DFT results

HfZr2S6 (C2/m) was studied in r2SCAN+rVV10, where its [10−1] hole mass equals 0.34 m0 and its hole mass transverse to that direction equals 2.7 m0.
Ag4AuZn3 (Pmm2) was studied in DFT (r2SCAN), where its imaginary dielectric function ε2 (interband only) at 0.5 eV equals 94, its imaginary dielectric function ε2 (interband only) at 0.75 eV equals 43, its imaginary dielectric function ε2 (interband only) at 1 eV equals 22, its imaginary dielectric function ε2 (interband only) at 1.25 eV equals 18, its imaginary dielectric function ε2 (interband only) at 1.5 eV equals 14 and its imaginary dielectric function ε2 (interband only) at 2 eV equals 7.9.
BaZnCl4 (Pbcn) was studied in r2SCAN+rVV10, where its constant-volume specific heat capacity at 298 K equals 0.412 J/g·K.
NaCl (100) on a ZnAl2O4 (110) substrate, coincidence cell 3 was studied in r2SCAN+rVV10 with HSE06 band edges, where its valence-band edge of the film above that of the substrate equals -0.613 eV and its conduction-band edge of the film above that of the substrate equals 0.0334 eV.